Simulation summary

Crystal, Space group, Method, Result
tetragonal Sc₂CuSn, No. 123, DFT-r2SCAN, volume of the conventional unit cell 78.96 Å³; number of atoms in the cell 4
rhombohedral Ti₉V₃Ga₄, No. 155, DFT-PBEsol, unit cell volume (hexagonal axes) 721.9 Å³; number of formula units Z 3; volume per atom 15.04 Å³
Zn4Te3S, Cm, DFT-PBEsol, cell volume V 410.3 Å³; number of atoms in the cell 16
orthorhombic Ti₃HfC₄, No. 65, TM, cell volume V 170.7 Å³; number of formula units Z 2
A15 Nb3Ga, Pm-3n, DFT-PBEsol, cell volume V (Z = 2) 133.9 Å³
cubic RbCs₂As, No. 225, DFT-PBEsol, cell volume V 638.0 Å³; number of atoms in the cell 16
15R-ZnS, -, PET-MAD-S 1.6 (machine-learned potential), "cell volume V (hexagonal axes, 30 atoms) 587.9 Å³; volume per atom 19.60 Å³"
La2Ni4CuSi3, P-4m2, SevenNet-l3i5 (machine-learned potential), unit-cell volume (10 atoms) 160.8 Å³
tetragonal Rb₂AgAuH₆, No. 139, DFT-PBEsol, cell volume V (Z = 2) 303.0 Å³
SrSbSe2F, P4/nmm, r²SCAN+rVV10, unit cell volume (Z = 2) 239.3 Å³; volume per atom 23.93 Å³
orthorhombic WAlSeS₃, No. 38, SevenNet-l3i5 (machine-learned potential), volume of the unit cell (Z = 2) 243.3 Å³; volume per atom 20.28 Å³
tetragonal Pt₆InP, No. 123, PET-MAD-S 1.6 (machine-learned potential), unit-cell volume (8 atoms) 123.4 Å³; volume per atom 15.42 Å³
α-Ca, -, DFT-PBE, unit cell volume 168.9 Å³; number of atoms in the cell 4
Fe6GeSi, P4/mmm, DFT-r2SCAN, unit cell volume 93.04 Å³; number of formula units Z 1
hexagonal Zr₃In₃Al₂, No. 189, DFT-PBEsol, cell volume 163.6 Å³; number of atoms in the cell 8; volume per atom 20.45 Å³
MgNiTi4N6, C2/m, DFT-r2SCAN, unit cell volume (Z = 4) 488.6 Å³
NaHf2N3, Immm, DFT-PBEsol, unit cell volume (12 atoms) 141.1 Å³
Rh2O3(II)-type Fe₂O₃, No. 60, r²SCAN+U, unit cell volume (20 atoms) 197.2 Å³
rhombohedral Sb₂Te₃, -, r²SCANh, volume of the unit cell (hexagonal axes) 511.8 Å³; number of atoms in the cell 15
orthorhombic VPt, No. 65, DFT-PBEsol, cell volume (8 atoms) 111.3 Å³
CdFeGe2O6, C2/c, DFT-r2SCAN, unit cell volume (Z = 4) 482.2 Å³
Ga2PSb, R3m, DFT (LDA), cell volume (hexagonal axes) 567.5 Å³; number of formula units Z 6
triclinic NaYbP₂S₆, No. 2, DFT-PBEsol, cell volume 436.4 Å³; number of atoms in the cell 20
Ti3NbN4, P4/mmm, DFT-r2SCAN, cell volume 79.65 Å³; number of atoms in the cell 8